Computed values

Compound & Symmetry & Functional & Result \\
\hline
IrRb$_{3}$F$_{8}$ & P6$_{3}$mc, no. 186 & r2SCAN & per-atom electron population of the occupied Rb(4p) states 6.0; centroid of the occupied Rb 4p PDOS (E$_{VBM}$ = 0) -8.08 eV; per-atom electron population of the occupied Ir(5d) states 6.1; centroid of the occupied Ir 5d PDOS (E$_{VBM}$ = 0) -3.89 eV; per-atom electron population of the occupied F(2p) states 5.6; centroid of the occupied F 2p PDOS (E$_{VBM}$ = 0) -3.26 eV \\
FeZrHfSi$_{2}$ & C2/m, no. 12 & r2SCAN & per-atom electron population of the occupied Si(3p) states 3.0; centroid of the occupied Si 3p PDOS (E$_{F}$ = 0) -3.57 eV \\